formula  symmetry  case  method  result
SrCaO2  R-3m, rhombohedral  -  DFT-r2SCAN  quadrupole coupling size (Ca) 1.08 MHz; highest NQR line (Ca) 0.232 MHz; field gradient Vzz (O) -0.09 ×10²¹ V/m²; field gradient's asymmetry (O) 0.00; quadrupole coupling size (O) 0.056 MHz; highest NQR line (O) 0.017 MHz
CoNiCu  P4/nmm, tetragonal  -  r²SCAN with spin–orbit coupling  orbital moments (spins along c, Co) 0.074 μB; orbital moments (spins along c, Ni) 0.037 μB; orbital moments (spins along a, Co) 0.070 μB; orbital moments (spins along a, Ni) 0.041 μB
Lu15ScO24  C2, monoclinic  -  DFT-r2SCAN  largest shear thickness coupling k2 0.0 %; largest clamped film e31f 0.04 C/m²; largest harvesting figure 0.01 GPa
antiperovskite Fe3RhN  Pm-3m  (111) surface, ending in Fe3Rh over N  DFT-r2SCAN  work function 4.71 eV
LaPdZnGe2  I-4m2  -  DFT-r2SCAN  nearest neighbours (Ge–Ge) 2.52 Å; nearest neighbours (Pd–Ge) 2.55 Å; nearest neighbours (Zn–Ge) 2.55 Å; nearest neighbours (La–Ge) 3.27 Å
CaYIrGa  Amm2  -  DFT-r2SCAN  plasma frequency 3.52 eV; rms Fermi velocity 4.17 ×10⁵ m/s; resistivity times mean free path 17.4 ×10⁻¹⁶ Ω m²; lowest plasma frequency 3.37 eV; highest plasma frequency 3.78 eV; resistivity times mean free path along best axis 16.2 ×10⁻¹⁶ Ω m²
KCu2OsBr8  P-1  -  r²SCAN+rVV10  mean electron mass 1.90 electron masses
KAsO3  Pbcn  -  DFT-r2SCAN  electrons per atom (filled shells, K 3p) 6.0; band centre from the valence band top (filled shells, K 3p) -10.64 eV; electrons per atom (filled shells, As 4s) 0.5; band centre from the valence band top (filled shells, As 4s) -8.04 eV; electrons per atom (filled shells, As 4p) 1.3; band centre from the valence band top (filled shells, As 4p) -4.23 eV
BaGaAsO  P63mc  -  r²SCAN with spin–orbit coupling  undoped Seebeck coefficient (a, 600 K) -757 μV/K; undoped Seebeck coefficient (a, 900 K) -540 μV/K; undoped Seebeck coefficient (c, 600 K) 557 μV/K; undoped Seebeck coefficient (c, 900 K) 478 μV/K
CuWO4  P-1, triclinic  -  DFT-r2SCAN  mean on site force constant (Cu) 204 N/m; mean on site force constant (W) 810 N/m; mean on site force constant (O) 271 N/m
Co2VAl  Fm-3m, cubic  -  r²SCAN with spin–orbit coupling  orbital moments (spins along a, Co) 0.022 μB; orbital moments (spins along a, V) 0.010 μB
(10-1) YSc5N6 surface  C2/m, monoclinic  YSc5N6 termination above YSc5N6  DFT-r2SCAN  outer atoms move out from slab middle (N) -0.07 Å; outer atoms move out from slab middle (Sc) -0.09 Å; outer atoms move out from slab middle (Y) 0.11 Å
tetragonal HfO2(101) on Sb2Te3(0001)  -  -  r²SCAN+rVV10 with HSE06 band edges  valence offset (film less substrate) -3.20 eV; conduction offset (film less substrate) 2.89 eV
Sc2CoAgGa4  Amm2, orthorhombic  -  DFT-r2SCAN  elastic constant (C44) 41.3 GPa; elastic constant (C55) 68.5 GPa; elastic constant (C66) 91.4 GPa
(100) TaSi2C3 surface  I-4m2, tetragonal  film thickness 6.3 Å  MS1  surface electron affinity 3.92 eV
Sr4In3AuN4  I4mm  -1.5% biaxial strain in the (001) plane  DFT-PBEsol  volume 19.1 Å³ per atom